Simulation summary

formula; symmetry; method; result
Pt2NiGe; Fmmm; PET-OMat-S (machine-learned potential); conventional cell volume (Z = 8) 455.9 Å³
Zr₄SiC₂P; P6̄m2; PET-OMat-S (machine-learned potential); "unit cell volume 128.4 Å³; number of formula units Z 1"
ZrTi2N3; Immm; SevenNet-l3i5 (machine-learned potential); "unit cell volume 126.1 Å³; number of formula units Z 2"
Ge₁₀SiC; Cm; HSE06; conventional cell volume (Z = 2) 494.0 Å³
gamma-Bi₂Sn₂O₇; -; LAK; "unit cell volume 1225 Å³; number of formula units Z 8"
EuMgAl₃; F222; PBEsol; unit cell volume (20 atoms) 435.1 Å³
zinc-blende HgSe; -; WC; "unit cell volume 233.3 Å³; number of formula units Z 4"
CsCl-type SiRu; Pm-3m; PBEsol+SOC; cell volume (2 atoms) 24.66 Å³